First-principles data

evGW0@r2SCAN predicts that TiSb2O6F2 (P-3m1) has a calculated smallest direct gap of 3.940 eV.

HSE06 hybrid DFT gives AgSnGaF6 (#143) (+1.5% (0001) biaxial strain, out-of-plane dimension fixed) a calculated smallest direct gap of 5.270 eV.

r2SCAN meta-GGA predicts that RaSb2O6 (#162) (+3% (0001) biaxial strain, out-of-plane dimension fixed) has a calculated smallest direct gap of 2.994 eV.

HSE06 hybrid DFT predicts that RbNaTeCl6 (#149) (-3.6% strain along [1-100], no Poisson relaxation) has a calculated smallest direct gap of 3.959 eV.

BEEF-vdW predicts that Ca2CdTe2S (#71) has a calculated smallest direct gap of 1.544 eV.

GW (G₀W₀@r2SCAN) gives CaMg2Al2N4 (Cm) a calculated smallest direct gap of 3.794 eV.

HSE06 hybrid DFT predicts that CsH (Pm-3m) has a calculated smallest direct gap of 3.624 eV. When CsH (Fm-3m) is measured, the band gap is 4.4 eV (at zero pressure).

HSE06 hybrid DFT predicts that Ca2Cu4Te3Se (#8) (at 3 GPa) has a calculated smallest direct gap of 1.707 eV.

r2SCAN meta-GGA gives PbB2SnO6 (#148) a calculated smallest direct gap of 4.603 eV.

B3LYP predicts that Cd2HgS2Te (#8) (at 3 GPa) has a calculated smallest direct gap of 1.284 eV.

HSE06 hybrid DFT predicts that SrTiO3 (strontium titanium oxide) (#99) has a calculated smallest direct gap of 3.794 eV. Experiment gives SrTiO3 (cubic perovskite) a smallest direct gap of 3.75 eV (Γ-Γ).

TPSSh gives AlGa2PAs2 (I-4m2) (+1% uniaxial strain along [100]) a calculated smallest direct gap of 1.992 eV.

r2SCAN+rVV10 gives the (010) surface of CuZnGaSe3 (#8) (thickness t = 5.9 Å) a calculated smallest direct gap of 1.381 eV.

Hartree-Fock gives cubic spinel germanium(IV) nitride (+2% strain along [001], no Poisson relaxation) a calculated smallest direct gap of 10.89 eV.

HSE06 hybrid DFT gives AgZn3InS5 (#1) (at 1 GPa) a calculated smallest direct gap of 2.494 eV.

evGW@r2SCAN gives Cs3VTe4 (#217) a calculated smallest direct gap of 3.264 eV.

N12-SX predicts that Ca2HfS2Se2 (I4/mmm) has a calculated smallest direct gap of 1.183 eV.

TM gives Ga3AlSb2As2 (Fmm2) a calculated smallest direct gap of 0.362 eV.

HSE06 hybrid DFT predicts that CaAuF5 (#2) (-1% biaxial strain parallel to (001)) has a calculated smallest direct gap of 4.671 eV.

HSE06+D3 predicts that GeH3BCl5NSi (#11) has a calculated smallest direct gap of 6.600 eV.

SCAN0 predicts that AgAlGeS4 (#82) has a calculated smallest direct gap of 4.319 eV and a median energy of the optical transitions of 7.869 eV.

HSE06 hybrid DFT gives the (010) surface of ScIn2GaN4 (#12) (thickness t = 6.4 Å) a calculated smallest direct gap of 1.103 eV.

HISS+SOC predicts that AgHgInS3 (#8) has a calculated smallest direct gap of 1.353 eV.

HSE06 hybrid DFT gives AgSeO2F (P21/m) a calculated smallest direct gap of 3.926 eV.